{"formula": "V3Mo3Si2 (vanadium molybdenum silicide)", "sg": "Pmm2", "xc": "r2SCAN", "colour CIELAB (L*)": 82, "colour CIELAB (a*)": 0.00, "colour CIELAB (b*)": 2, "colour CIELAB (C*)": 2}